Computed values

Co2Fe3Si2 (P-4m2); r²SCAN; shear modulus G: 98 GPa; Young's modulus: 252 GPa
O12RhRu2Sr6 (C2/m); r²SCAN; C11: 238 GPa; C12: 123 GPa; C13: 71.7 GPa; C22: 233 GPa; C23: 74.6 GPa; C33: 256 GPa
Pd2RhSc8 (C2/m); r²SCAN; volume-normalised absorption cross-section of a small spherical particle in water over 400–700 nm: 19 μm²/μm³; volume-normalised absorption cross-section of a small spherical particle in water over 700–1350 nm: 5.8 μm²/μm³
α-Al2O3 (R-3c), Cl on O's site next to interstitial O; HSE; net spin moment at charge +2: 1 Bohr magnetons; net spin moment at charge +1: 0 Bohr magnetons; net spin moment at charge -1: 0 Bohr magnetons
PbTaSbO6 (P312), (0001) surface; r²SCAN; E_vac − E_VBM: 5.90 eV
AgGa3Pd4Sr2 (P-4m2); r²SCAN; per-atom electron population of the occupied Ga(4p) states: 2.3; gallium 4p band centre (filled states only, Fermi level at zero): -2.67 eV
LuNbO4 (lutetium orthoniobate) (P2/c), Pm(Lu), at the defect's most favorable μ limit; r2SCAN with HSE06 band edges; formation energy with the Fermi level at midgap: 0.22 eV
MoO2Te (P-1), for T = 600 K; r2SCAN+U; frequency at which the normalised accumulated lattice thermal conductivity for 100 nm crystallites reaches 50%: 92 cm-1; frequency at which the normalised accumulated lattice thermal conductivity for 100 nm crystallites reaches 90%: 237 cm-1
Pa2PuO6 (P-3m1); r²SCAN; E_form: -3.87 eV/atom
AgLaS2SeSr (Cmcm), valence-band holes; r2SCAN + SOC; 600 K Seebeck coefficient when doped to 1e+18 carriers per cubic centimeter: 682 uV/K; 600 K Seebeck coefficient when doped to 1e+19 carriers per cubic centimeter: 485 uV/K; 600 K Seebeck coefficient when doped to 1e+20 carriers per cubic centimeter: 292 uV/K; 600 K Seebeck coefficient when doped to 1e+21 carriers per cubic centimeter: 122 uV/K
Sr2CdO3 (P-3m1); GGA-PBEsol; volume: 15.3 A^3/atom
n-decane (C10H22); r2SCAN+rVV10 shifted to the HSE06 gap; long-wavelength limit of the optical refractive index n∞: 1.58; clamped-ion dielectric permittivity ε(∞): 2.49; refractive index at a wavelength of 589 nm: 1.59; optical anisotropy Δn in the long-wavelength limit: 0.019; Δn(589 nm): 0.021; V-number: 70
CI6Si2Y6 (C2/m); r2SCAN+D3(BJ); hole effective mass (harmonic mean over directions): 0.637 m_e; E_mix (ref. Y2CI2 and Y2SiI2, both R-3m): 24.14 meV/atom
Mg2STe (P3m1), [0001] axis strained uniaxially by -3%; PET-OMat-S (machine-learned potential); energy difference ΔE with respect to the unstrained lattice: 3.850 meV/atom; stress along the uniaxial loading direction (positive for tension): -1.395 GPa
Cs2LiMoCl6 (R-3m); HSE; computed direct band gap: 3.66 eV
Ag8GeS6 (Pna21), Fe on Ge's site, in the growth that favours it most; r2SCAN with HSE06 band edges (remark: further charges may be stable); defect formation energy of the 0 charge state for EF at the valence band edge: 0.69 eV; defect formation energy of the -1 charge state for EF at the valence band edge: 1.39 eV; defect formation energy of the -2 charge state for EF at the valence band edge: 3.41 eV